Simulation summary

## ZnRu2Co in P-6m2, No. 187
r²SCAN results
remark: the magnetic order is undecided
site magnetic moment (max.): 1.76 Bohr magnetons
volume magnetization μ_0M: 0.36 T
abs((N_↑ − N_↓)/(N_↑ + N_↓)) at E_F: 27 %
E(lowest non-FM order) − E(FM): 2 meV per magnetic atom

## Co2NbSi in Pnma
r²SCAN results
site magnetic moment (max.): 0.72 Bohr magnetons
volume magnetization μ_0M: 0.00 T
abs((N_↑ − N_↓)/(N_↑ + N_↓)) at E_F: 0.00 %
E(lowest non-FM order) − E(FM): -6 meV per magnetic atom

## Ru3MnTi2Si2 in P-4m2, No. 115
r²SCAN results
site magnetic moment (max.): 1.16 Bohr magnetons
volume magnetization μ_0M: 0.10 T
abs((N_↑ − N_↓)/(N_↑ + N_↓)) at E_F: 89 %
E(lowest non-FM order) − E(FM): 15 meV per magnetic atom

## MnTiSc3P5 in P3m1, No. 156
r2SCAN+rVV10 results
remark: the magnetic order is undecided
site magnetic moment (max.): 3.61 Bohr magnetons
volume magnetization μ_0M: 0.26 T
abs((N_↑ − N_↓)/(N_↑ + N_↓)) at E_F: 15 %
E(lowest non-FM order) − E(FM): 0.0 meV per magnetic atom

## Al5Ni2Fe3 in R-3m, No. 166
r²SCAN results
site magnetic moment (max.): 1.62 Bohr magnetons
volume magnetization μ_0M: 0.00 T
abs((N_↑ − N_↓)/(N_↑ + N_↓)) at E_F: 0.00 %
E(lowest non-FM order) − E(FM): -97 meV per magnetic atom

## TaMn2Se6 in P-31m, No. 162
r²SCAN results
site magnetic moment (max.): 3.61 Bohr magnetons
volume magnetization μ_0M: 0.39 T
abs((N_↑ − N_↓)/(N_↑ + N_↓)) at E_F: 100 %
E(lowest non-FM order) − E(FM): 17 meV per magnetic atom

## MoIn2O5 in Cc, No. 9
r2SCAN+U results
remark: the magnetic order is undecided
site magnetic moment (max.): 1.19 Bohr magnetons
volume magnetization μ_0M: 0.23 T
E(lowest non-FM order) − E(FM): 0.0 meV per magnetic atom

## Fe3Mn4Sb3 in Amm2, No. 38
r2SCAN+rVV10 results
remark: the magnetic order is undecided
site magnetic moment (max.): 4.18 Bohr magnetons
volume magnetization μ_0M: 0.41 T
abs((N_↑ − N_↓)/(N_↑ + N_↓)) at E_F: 39 %
E(lowest non-FM order) − E(FM): -34 meV per magnetic atom